First-principles data

We ran r²SCAN with hybrid band edges on amorphous Ga0.7Ta0.3O1.8 on InP (remark: a learned potential made the glass; this method failed its lab check) and found that its conduction band offset (CBO, the insulator relative to the semiconductor) is 1.548 eV and its valence band offset (VBO, hole barrier) is 2.777 eV.

When the tetragonal Ti$_{5}$Si$_{4}$ (001)/tetragonal ZnSiAs$_{2}$ (110) contact is calculated with r²SCAN+rVV10 with HSE06 band edges (remark: this method failed a lab check: a barrier's change between two metals on one substrate), the n-type Schottky barrier height is 1.00 eV and the p-type Schottky barrier height is 0.69 eV.